Simulation summary

cesium rubidium telluride CsRbTe2 [Pmc21] by DFT (PBEsol) → volume of the unit cell 323.8 Å³, number of formula units Z 2
sodium telluride Na2Te5 [C2/m] by DFT (PBEsol) → unit cell volume 452.6 Å³, number of atoms in the cell 14
lanthanum rhodium telluride LaRhTe [P63/mmc] by r2SCAN meta-GGA → conventional cell volume 147.6 Å³, number of atoms in the cell 6, volume per atom 24.60 Å³
BaZnC2O6 [R-3m] by MACE-MPA-0 (machine-learned potential) → unit cell volume (hexagonal axes, 30 atoms) 388.9 Å³
Ta4V3 intermetallic [P6/mmm] by r2SCAN meta-GGA → unit cell volume (Z = 1) 113.2 Å³
platinum zinc germanide Pt4ZnGe2 [P4/mmm] by DFT (PBEsol) → cell volume V (7 atoms) 108.1 Å³
lead palladium chromium oxide Pb7PdCr8O32 [P1] by r2SCAN meta-GGA → unit cell volume (48 atoms) 709.4 Å³
NpGa6 intermetallic [P4bm] by r2SCAN meta-GGA → unit cell volume (Z = 2) 271.6 Å³
calcium palladium hydride CaPd2H [Fd-3m] by r2SCAN meta-GGA → cell volume V 513.6 Å³, number of formula units Z 8
niobium gallium carbide Nb6Ga2C [I4/mmm] by DFT-LDA → volume of the conventional unit cell 282.3 Å³, number of formula units Z 2, volume per atom 15.68 Å³
CaY3Te4 [Pm-3m] by r2SCAN+rVV10 → unit-cell volume (Z = 1) 235.4 Å³, volume per atom 29.43 Å³
lithium aluminum sulfide LiAlS2 [I-42d] by HSEsol → unit-cell volume (16 atoms) 311.4 Å³
ordered Rb0.5K1.5Po [P-4m2] by PET-MAD-S 1.6 (machine-learned potential) → volume of the conventional unit cell 298.7 Å³, number of atoms in the cell 6
LiZnGe [F-43m] by r2SCAN meta-GGA → cell volume V (12 atoms) 193.8 Å³
rhodium platinum antimonide Rh4Pt4Sb [I4/mmm] by r2SCAN meta-GGA → unit cell volume 270.2 Å³, number of atoms in the cell 18
gallium scandium oxide Ga3ScO6 [R32] by GFN1-xTB (tight binding) → cell volume V (hexagonal axes) 608.2 Å³, number of atoms in the cell 60
lithium silver indium selenide LiAgIn2Se4 [I-4] by r2SCAN+rVV10 → cell volume V (16 atoms) 427.4 Å³
InGeAlTe3 [P3m1] by SevenNet-0 (machine-learned potential) → unit cell volume 177.1 Å³, number of formula units Z 1, volume per atom 29.52 Å³
Ru5Ir [P-62m] by PET-OMat-S (machine-learned potential) → cell volume (Z = 1) 83.27 Å³
Pb3GeSn2 [P3m1] by WC → unit cell volume 213.7 Å³, number of formula units Z 1, volume per atom 35.62 Å³
La3LuLi4O4 [I4mm] by r2SCAN+D3(BJ) → volume of the unit cell 559.3 Å³, number of formula units Z 2, volume per atom 23.30 Å³
RhPt2Cu intermetallic [P4/mmm] by r2SCAN meta-GGA → cell volume V (Z = 1) 56.36 Å³
TiVO4 [P21/m] by DFT (PBEsol) → unit cell volume 190.7 Å³, number of atoms in the cell 12
iron oxide FeO [C2/c] by r2SCAN+U+rVV10 → conventional cell volume (8 atoms) 81.44 Å³
InCu3O2 [Cmme] by DFT (PBEsol) → conventional cell volume 353.3 Å³, number of formula units Z 4
scandium tungsten carbide Sc2W2C3 [C2/m] by DFT (PBEsol) → cell volume (Z = 2) 176.6 Å³
Ca2AlNbO6 [Fm-3m] by MACE-MPA-0 (machine-learned potential) → cell volume (40 atoms) 466.6 Å³, volume per atom 11.66 Å³
Ta3CN2 [Amm2] by PET-OMat-S (machine-learned potential) → conventional cell volume (Z = 2) 140.9 Å³
AlB2N3 [C2/m] by r2SCAN+rVV10 → unit cell volume (Z = 4) 246.8 Å³
LiH [Fm-3m] by PBE0 → unit cell volume (Z = 4) 63.60 Å³
ordered Hf0.25Zr0.75S2 [C222] by DFT (PBE) → unit cell volume (24 atoms) 577.8 Å³, volume per atom 24.08 Å³
Mg2Mo4NiRh5 intermetallic [I4/mmm] by PET-OMat-S (machine-learned potential) → conventional cell volume 352.1 Å³, number of atoms in the cell 24